First-principles data

crystal	space group	case	functional	remark	result
Rb3Sc3PaTe8	R-3m, rhombohedral	-	r²SCAN+rVV10	-	electron effective mass in the ab plane 0.99 m_0; electron effective mass along c 1.2 m_0
R32 trinickel diselenide (01-12)/R-3m SrZrN2(10-14)	-	-	r²SCAN+rVV10	this method failed a lab check: work of separation	interfacial work of separation 0.55 J/m2
Cs2YbIBrCl2	I4mm, tetragonal	-	r²SCAN shifted to the HSE06 gap with spin–orbit coupling	-	computed absorption onset relative to the band gap 0.13 eV; direct optical absorption onset E_onset at 10 μm⁻¹ 3.52 eV; absorption coefficient at 589 nm from direct transitions 0.00 per μm; ideal solar cell efficiency η (thickness L = 0.5 μm, direct absorption) 7.7 %
AgCu2PS4	Pmn21, orthorhombic	n-type carriers	r²SCAN with spin–orbit coupling	-	S (600 K, doping 1e+18 cm⁻³) -520 uV/K; S (600 K, doping 1e+19 cm⁻³) -334 uV/K; S (600 K, doping 1e+20 cm⁻³) -206 uV/K; S (600 K, doping 1e+21 cm⁻³) -108 uV/K
I4/mmm K2MgH4(001) with a Pnma palladium monogermanide (011) overlayer	-	-	r²SCAN+rVV10 with HSE06 band edges	this method failed a lab check: a barrier's change between two metals on one substrate	n-type Schottky barrier 2.70 eV; p-type Schottky barrier 1.90 eV
PdPtB	P2/m, monoclinic	2:2 superlattice	r²SCAN	-	ΔE_f -0.3 eV per atom
Ti5CrMn6	Immm, orthorhombic	under 2.5 GPa pressure	mBEEF	-	density of states within about 0.4 eV of the Fermi energy 0.951 states/eV per atom
Sr2RhPd3Bi4	P-4m2, tetragonal	-	r²SCAN+rVV10	-	Fermi-level DOS including spin-orbit effects 0.54 per eV per atom